DFT results

## rhombohedral Ti2V2C3 (R-3m, rhombohedral)
DFT (r2SCAN) results
volume of the unit cell (hexagonal axes): 219.9 Å³
number of formula units Z: 3

## In8Te2Se5S (Pm)
MACE-MPA-0+D3(BJ) (machine-learned potential) results
volume of the unit cell: 495.6 Å³
number of formula units Z: 1

## orthorhombic Y2GeB2 (Cmmm, orthorhombic)
DFT (r2SCAN) results
volume of the unit cell: 169.0 Å³
number of atoms in the cell: 10
volume per atom: 16.90 Å³

## trigonal Ta7Tl2C6 (P-3m1, trigonal)
DFT (r2SCAN) results
volume of the unit cell: 200.2 Å³
number of formula units Z: 1

## tetragonal YZn2Ga2 (I4/mmm, tetragonal)
DFT (r2SCAN) results
volume of the unit cell (Z = 2): 179.5 Å³

## tetragonal Ni2Si (P4/nmm, tetragonal)
DFT (PBEsol) results
volume of the unit cell: 66.97 Å³
number of atoms in the cell: 6
volume per atom: 11.16 Å³

## trigonal SnY4S7 (P-3m1, trigonal)
DFT (LDA) results
volume of the unit cell (Z = 1): 285.2 Å³
volume per atom: 23.77 Å³

## 1T-VSeS (P3m1)
SCAN+rVV10 results
volume of the unit cell (Z = 1): 55.26 Å³

## Ga3N2P (P31m)
DFT (PBEsol) results
volume of the unit cell (12 atoms): 167.6 Å³

## orthorhombic Ba2Ga (Pnma, orthorhombic)
vdW-DF3-opt2 results
volume of the unit cell (Z = 4): 525.5 Å³
volume per atom: 43.79 Å³

## yellow-phase CsPbI3
DFT (r2SCAN) results
volume of the unit cell (Z = 4): 931.6 Å³

## tetragonal Ge3As4 (I-42m, tetragonal)
optB86b-vdW results
volume of the unit cell: 326.3 Å³
number of atoms in the cell: 14

## trigonal Hf2VSe6 (P-3m1, trigonal)
rev-vdW-DF2 results
remark: doubtful
volume of the unit cell (9 atoms): 206.9 Å³
volume per atom: 22.99 Å³

## cubic ZnInF3 (Pm-3m, cubic)
DFT (r2SCAN) results
volume of the unit cell: 69.75 Å³
number of atoms in the cell: 5
volume per atom: 13.95 Å³

## monoclinic Bi3Sb (Pm, monoclinic)
DFT (r2SCAN) results
volume of the unit cell (4 atoms): 142.7 Å³

## tetragonal Li2TaNbO6 (P4/m, tetragonal)
DFT (PBEsol) results
volume of the unit cell (10 atoms): 112.6 Å³